Calculated properties

According to HISS, Mo2IrNi (Pmm2) has a cell volume V of 54.37 Å³ and a number of formula units Z of 1.
At the DFT-PBE level, LaZnAs (P6₃/mmc) shows a volume of the conventional unit cell of 136.9 Å³ and a number of formula units Z of 2.
At the DFT (LDA) level, CdSnO2 (I4mm) shows a cell volume (Z = 2) of 139.6 Å³.
According to PET-OMat-S (machine-learned potential), BaPb₄Se₅ (Immm) has a unit cell volume (20 atoms) of 630.2 Å³ and a volume per atom of 31.51 Å³.
At the DFT-PBEsol level, Li₂AuSn (F4̄3m) shows a volume of the unit cell (16 atoms) of 266.9 Å³.
At the DFT (r2SCAN) level, HfZrO₂ (P6̄) shows a volume of the conventional unit cell of 152.3 Å³, a number of formula units Z of 3 and a volume per atom of 12.69 Å³.
At the r2SCAN+rVV10 level, U3NbC4 (P2/c) shows a volume of the conventional unit cell of 224.5 Å³ and a number of atoms in the cell of 16.
According to SevenNet-l3i5 (machine-learned potential), Hf₂TaC₂N (P3̄m1) has a cell volume V of 71.09 Å³ and a number of formula units Z of 1.
At the DFT-PBEsol level, Ag₂CdGeS₂Se₂ (Fmm2) shows a cell volume of 766.3 Å³ and a number of formula units Z of 4.
According to SevenNet-0 (machine-learned potential), Cd7HgTe8 (Cm) has a cell volume of 1168 Å³ and a number of atoms in the cell of 32.
According to DFT-PBE, Pr₂Fe₂Pt₆P (Amm2) has a cell volume V of 398.0 Å³, a number of formula units Z of 2 and a volume per atom of 18.09 Å³.
According to PET-OMAD-S (machine-learned potential), zinc diarsenide (P4₃2₁2) has a unit cell volume (24 atoms) of 556.0 Å³.
At the hybrid DFT (HSE06) level, La₃Mg₄Lu (P4/mmm) shows a unit cell volume of 241.9 Å³ and a number of formula units Z of 1.
At the r2SCAN+U level, FeVO4 (P-421m) shows a cell volume V (12 atoms) of 119.9 Å³ and a volume per atom of 9.990 Å³.
At the DFT-PBE level, germanium carbide (R3̄m) shows a volume of the unit cell (hexagonal axes) of 152.1 Å³, a number of atoms in the cell of 12 and a volume per atom of 12.68 Å³.
According to DFT (r2SCAN), TiHf₂VO₈ (C222) has a cell volume V (24 atoms) of 301.2 Å³ and a volume per atom of 12.55 Å³.